Within PET-OMat-S+D3(BJ) (machine-learned potential), a sheet of BiSb7Te12 (R3m) (1 layer) is found to have a cleavage energy of 0.4 J m⁻². Within DFT (PBEsol), L11 PtCu is found to have a bulk resistivity at room temperature of 3 uOhm cm. rhombohedral ordered GaTe0.5Se0.5 (R3m, rhombohedral) was studied in r²SCAN+D3(BJ) (remark: doubtful: it includes the strain energy of another functional's geometry), where its ΔEf equals -0.5 eV/atom. Within r2SCAN meta-GGA, RbBiO2 (C2/c) is found to have an εs of 12.